First-principles data

We ran MACE-MPA-0 (machine-learned potential) on ordered SnS0.6Se0.4 (Immm, no. 71) and found that its formation energy is -0.41 eV/atom.
We ran r²SCAN+rVV10 on Mo (110)/Al-terminated Ti2AlN (0001) (211 MAX structure) and found that its spacing is 2.18 Å.
We ran r²SCAN with HSE06 band edges on substitutional Sn on the Sb site in GaPt2Zr2Sb (I-42d, no. 122) (in the growth regime where the defect forms most readily) and found that its formation energy with Fermi level at valence band top (charge 0) is 0.69 eV and its formation energy with Fermi level at valence band top (charge -1) is 0.73 eV.
When Al8Mg3Y (P3m1, no. 156) is calculated with DFT-r2SCAN, the nearest neighbours (Al–Al) is 2.67 Å, the nearest neighbours (Mg–Al) is 3.08 Å and the nearest neighbours (Y–Al) is 3.14 Å.
When the (110) face of V2NiO6 (C2/c, no. 15) (outermost layer O (out of VO2), subsurface VO (out of VO2) and O) is calculated with r²SCAN+U, the surface energy is 0.41 J/m2.
We ran Stillinger-Weber (force field) on Cd5ZnSe3Te2S (Pm, no. 6) and found that its volume is 28.3 Å³/atom.
We ran DFT-HSE06 on double perovskite MnCoY2O6 and found that its calculated band gap is 2.88 eV.
When KPaAs2 (R-3m) is calculated with r²SCAN+rVV10, the electron density of states mass is 14 m_e, the effective density of conduction states at 300 K is 1.3e+21 per cm³, the distance to the next conduction band is 0.09 eV, the hole mass is 1.8 m_e, the hole density of states mass is 11 m_e and the effective density of valence states at 300 K is 9.3e+20 per cm³.